Computed values

compound  symmetry  system  theory  remark  result
orthorhombic IrAsTe  Pca21  -1.5% uniaxial strain parallel to [010]  TASK  -  hole effective mass (harmonic mean over directions) 0.319 mₑ; median energy of optical excitations 4.255 eV
monoclinic AuTlI2Br2  C2/c  -  rVV10  doubtful: the gap is so narrow that the bands may be inverted  hole effective mass (harmonic mean over directions) 1.029 mₑ
triclinic C10H5ClO3  P-1  -  r2SCAN+D3(BJ)  doubtful  hole effective mass (harmonic mean over directions) 6.500 mₑ
BaCa2Br6  P-31m  -  WC  doubtful  hole effective mass (harmonic mean over directions) 1.856 mₑ